{"compound": "HfFe2Si2", "space_group": "I4/mmm", "method": "DFT (r2SCAN)", "energy above hull (E_hull) [meV/atom]": 40, "cohesive energy Ec [eV per atom]": 5.50, "DOS at the Fermi level [per eV per atom]": 0.26, "band value of the electronic specific heat coefficient [mJ/(mol K²)]": 3.00, "density [g cm⁻³]": 8.21, "formation energy per atom including spin-orbit coupling [eV per atom]": -0.493}
{"compound": "Li15Pd4", "space_group": "#220", "method": "DFT (r2SCAN)", "energy above hull (E_hull) [meV/atom]": 0.0, "cohesive energy Ec [eV per atom]": 2.34, "DOS at the Fermi level [per eV per atom]": 0.28, "band value of the electronic specific heat coefficient [mJ/(mol K²)]": 12.3, "density [g cm⁻³]": 2.95}
{"compound": "La2Rh3", "space_group": "#43", "method": "DFT (r2SCAN)", "energy above hull (E_hull) [meV/atom]": 104, "cohesive energy Ec [eV per atom]": 5.50, "DOS at the Fermi level [per eV per atom]": 0.97, "band value of the electronic specific heat coefficient [mJ/(mol K²)]": 11.45, "density [g cm⁻³]": 9.12}
{"compound": "MnCo3", "space_group": "#123", "method": "DFT (r2SCAN)", "energy above hull (E_hull) [meV/atom]": 3, "cohesive energy Ec [eV per atom]": 4.46, "DOS at the Fermi level [per eV per atom]": 0.69, "band value of the electronic specific heat coefficient [mJ/(mol K²)]": 6.48, "density [g cm⁻³]": 8.30}
{"compound": "Pt3O4", "space_group": "Pm-3n", "method": "DFT (r2SCAN)", "energy above hull (E_hull) [meV/atom]": 0.0, "cohesive energy Ec [eV per atom]": 4.63, "DOS at the Fermi level [per eV per atom]": 0.61, "band value of the electronic specific heat coefficient [mJ/(mol K²)]": 10.01, "density [g cm⁻³]": 12.32, "formation energy per atom including spin-orbit coupling [eV per atom]": -0.592, "lab value": "Pt3O4 (cubic): density 12.3 g/cm³; Pt3O4 (phase not stated): formation enthalpy -39 kcal/mol (298 K)"}
{"compound": "CaInSn2", "space_group": "#123", "method": "DFT (r2SCAN)", "energy above hull (E_hull) [meV/atom]": 47, "cohesive energy Ec [eV per atom]": 3.13, "DOS at the Fermi level [per eV per atom]": 0.43, "band value of the electronic specific heat coefficient [mJ/(mol K²)]": 4.08, "density [g cm⁻³]": 6.19, "formation energy per atom including spin-orbit coupling [eV per atom]": -0.381}
{"compound": "Ba3Sr2Al5Sn", "space_group": "#187", "method": "DFT (r2SCAN)", "energy above hull (E_hull) [meV/atom]": 16, "cohesive energy Ec [eV per atom]": 3.24, "DOS at the Fermi level [per eV per atom]": 0.32, "band value of the electronic specific heat coefficient [mJ/(mol K²)]": 8.1, "density [g cm⁻³]": 4.07, "formation energy per atom including spin-orbit coupling [eV per atom]": -0.427}
{"compound": "Fe2PdAl2B2", "space_group": "Cmmm", "method": "DFT (r2SCAN)", "energy above hull (E_hull) [meV/atom]": 31, "cohesive energy Ec [eV per atom]": 5.18, "DOS at the Fermi level [per eV per atom]": 0.27, "band value of the electronic specific heat coefficient [mJ/(mol K²)]": 4.41, "density [g cm⁻³]": 6.60}